First-principles data

Au$_4$Pd$_4$Mn (I4/mmm) by DFT-r2SCAN → field gradient Vzz (Mn) -0.41 ×10²¹ V/m², field gradient's asymmetry (Mn) 0.00, quadrupole coupling size (Mn) 3.27 MHz, highest NQR line (Mn) 0.982 MHz, field gradient Vzz (Pd) -2.36 ×10²¹ V/m², field gradient's asymmetry (Pd) 0.19
AuCu14Al (Amm2) by AM05 → density of states within about 0.4 eV of the Fermi level 0.303 states/eV per atom
CoBrF (C2/m) by r2SCAN+U+rVV10 shifted to the HSE06 gap → onset of direct absorption at 1 per μm 3.81 eV, calculated onset above band gap 0.19 eV, onset of direct absorption at 10 per μm 4.81 eV, direct absorption at 589 nm 0.00 per μm, efficiency of an ideal solar cell 0.5 μm thick by direct absorption 0.3 %
Sr$_5$As$_4$ (Cmce) by r2SCAN+rVV10 → elastic constant (C11) 88.3 GPa, elastic constant (C12) 19.1 GPa, elastic constant (C13) 20.2 GPa, elastic constant (C22) 89.7 GPa, elastic constant (C23) 24.0 GPa, elastic constant (C33) 87.4 GPa